First-principles data

Q: What does r2SCAN+U give for CoF$_{6}$Ti (space group #148)?
A: The hull distance is 0.0 meV atom⁻¹ and the density is 3.50 g cm⁻³.

Task: estimate the r2SCAN meta-GGA result for AuS$_{2}$Sc (space group #13).
Answer: hull distance 47 meV atom⁻¹, energy of cohesion 4.71 eV per atom, density 5.86 g cm⁻³ and formation enthalpy with spin-orbit coupling -1.357 eV per atom

Task: estimate the r2SCAN+rVV10 result for C$_{10}$H$_{10}$N$_{4}$O$_{3}$ (space group #5).
Answer: hull distance 257 meV atom⁻¹, energy of cohesion 4.96 eV per atom and density 1.61 g cm⁻³

Task: estimate the r2SCAN meta-GGA result for Ag$_{5}$GdRa$_{2}$S$_{6}$ (space group #12).
Answer: hull distance 0.0 meV atom⁻¹, energy of cohesion 3.99 eV per atom, density 6.60 g cm⁻³ and formation enthalpy with spin-orbit coupling -1.197 eV per atom

Q: What does r2SCAN+U+rVV10 give for FeO$_{3}$ (space group #12)?
A: The hull distance is 288 meV atom⁻¹ and the density is 3.20 g cm⁻³.

Task: estimate the r2SCAN+rVV10 result for Cs$_{2}$Er$_{2}$HfTe$_{6}$ (space group #12) (remark: 4f levels left out).
Answer: hull distance 8 meV atom⁻¹, density 5.94 g cm⁻³ and formation enthalpy with spin-orbit coupling -1.439 eV per atom

Q: What does r2SCAN+rVV10 give for YO(NO$_{3}$) (yttrium oxynitrate) (space group #54)?
A: The hull distance is 0.0 meV atom⁻¹, the energy of cohesion is 5.32 eV per atom and the density is 4.06 g cm⁻³.

Task: estimate the r2SCAN+U result for Ba3Mn2IrO9 (space group R-3m).
Answer: hull distance 25 meV atom⁻¹, density 7.07 g cm⁻³ and formation enthalpy with spin-orbit coupling -2.313 eV per atom

Task: estimate the r2SCAN+rVV10 result for AcCl$_{18}$Nb$_{6}$ (space group #148).
Answer: hull distance 29 meV atom⁻¹, energy of cohesion 4.54 eV per atom, density 3.61 g cm⁻³ and formation enthalpy with spin-orbit coupling -1.814 eV per atom

Q: What does r2SCAN meta-GGA give for Y5BiP6 (space group C2/m)?
A: The hull distance is 68 meV atom⁻¹, the energy of cohesion is 5.10 eV per atom, the density is 4.97 g cm⁻³ and the formation enthalpy with spin-orbit coupling is -1.469 eV per atom.

Q: What does r2SCAN+rVV10 give for BaCuGdTe$_{3}$ (space group #63)?
A: The hull distance is 0.0 meV atom⁻¹, the energy of cohesion is 4.49 eV per atom, the density is 6.57 g cm⁻³ and the formation enthalpy with spin-orbit coupling is -1.460 eV per atom.

Q: What does r2SCAN+rVV10 give for C$_{22}$H$_{24}$N$_{2}$O$_{6}$S (space group #1)?
A: The hull distance is 270 meV atom⁻¹, the energy of cohesion is 4.82 eV per atom and the density is 1.42 g cm⁻³.

Task: estimate the r2SCAN+rVV10 result for GeKScSe$_{3}$ (space group #11).
Answer: hull distance 3 meV atom⁻¹, energy of cohesion 4.22 eV per atom and density 4.06 g cm⁻³

Task: estimate the r2SCAN+rVV10 result for C4H11NO2 (space group P21/c).
Answer: hull distance 115 meV atom⁻¹, energy of cohesion 4.12 eV per atom and density 1.31 g cm⁻³

Task: estimate the r2SCAN+U result for CoF$_{4}$Sr (space group #88).
Answer: hull distance 37 meV atom⁻¹ and density 4.30 g cm⁻³

Task: estimate the r2SCAN meta-GGA result for Cu2O(SeO4) (space group C2/m).
Answer: hull distance 18 meV atom⁻¹, energy of cohesion 3.76 eV per atom and density 4.70 g cm⁻³

Task: estimate the r2SCAN+rVV10 result for BeHCl (space group Cmc21).
Answer: hull distance 0.0 meV atom⁻¹, energy of cohesion 3.41 eV per atom and density 1.78 g cm⁻³

Q: What does r2SCAN meta-GGA give for AgPdF4 (space group P21/c)?
A: The hull distance is 11 meV atom⁻¹, the energy of cohesion is 3.17 eV per atom and the density is 5.95 g cm⁻³.

Task: estimate the r2SCAN meta-GGA result for Ag5SbS4Br2 (space group Amm2).
Answer: hull distance 7 meV atom⁻¹, energy of cohesion 2.89 eV per atom, density 5.45 g cm⁻³ and formation enthalpy with spin-orbit coupling -0.269 eV per atom

Q: What does r2SCAN+rVV10 give for C15H12N4O2 (space group P-1)?
A: The hull distance is 215 meV atom⁻¹, the energy of cohesion is 5.22 eV per atom and the density is 1.45 g cm⁻³.

Q: What does r2SCAN+U give for Li2CuFeO4 (space group P2/m)?
A: The hull distance is 31 meV atom⁻¹ and the density is 4.62 g cm⁻³.

Task: estimate the r2SCAN+rVV10 result for PtTeICl (space group P21/m).
Answer: hull distance 1 meV atom⁻¹, energy of cohesion 3.32 eV per atom, density 7.76 g cm⁻³ and formation enthalpy with spin-orbit coupling -0.443 eV per atom

Task: estimate the r2SCAN+rVV10 result for BrCuSe$_{2}$ (space group #14).
Answer: hull distance 0.0 meV atom⁻¹, energy of cohesion 2.99 eV per atom and density 5.00 g cm⁻³

Task: estimate the r2SCAN+rVV10 result for C$_{15}$H$_{14}$BrMnN$_{2}$O$_{3}$S (space group #2).
Answer: hull distance 259 meV atom⁻¹, energy of cohesion 4.92 eV per atom and density 1.86 g cm⁻³

Q: What does r2SCAN+U give for Co$_{19}$Cu$_{5}$O$_{32}$ (space group #8)?
A: The hull distance is 19 meV atom⁻¹ and the density is 6.21 g cm⁻³.

Q: What does r2SCAN+rVV10 give for C$_{21}$H$_{15}$ClO (space group #9)?
A: The hull distance is 194 meV atom⁻¹, the energy of cohesion is 5.33 eV per atom and the density is 1.41 g cm⁻³.

Task: estimate the r2SCAN+rVV10 result for AlCs$_{6}$Sb$_{3}$ (space group #11).
Answer: hull distance 0.0 meV atom⁻¹, energy of cohesion 2.32 eV per atom, density 4.54 g cm⁻³ and formation enthalpy with spin-orbit coupling -0.639 eV per atom

Q: What does r2SCAN meta-GGA give for AgF$_{9}$Te$_{2}$ (space group #2)?
A: The hull distance is 0.0 meV atom⁻¹, the energy of cohesion is 3.35 eV per atom, the density is 4.94 g cm⁻³ and the formation enthalpy with spin-orbit coupling is -2.062 eV per atom.

Q: What does r2SCAN+rVV10 give for Cl$_{5}$Cs$_{2}$ORe (space group #107)?
A: The hull distance is 51 meV atom⁻¹, the energy of cohesion is 3.84 eV per atom, the density is 4.19 g cm⁻³ and the formation enthalpy with spin-orbit coupling is -1.730 eV per atom.

Task: estimate the r2SCAN meta-GGA result for C$_{2}$Cl$_{9}$Pr$_{5}$ (space group #2) (remark: 4f levels left out).
Answer: hull distance 0.0 meV atom⁻¹ and density 4.45 g cm⁻³

Q: What does r2SCAN meta-GGA give for MgMn5Se6 (space group C2/m)?
A: The hull distance is 39 meV atom⁻¹, the energy of cohesion is 3.74 eV per atom and the density is 5.33 g cm⁻³.

Task: estimate the r2SCAN+rVV10 result for C12H4B2Br2Cl4 (space group C2/c).
Answer: hull distance 272 meV atom⁻¹, energy of cohesion 5.21 eV per atom and density 2.24 g cm⁻³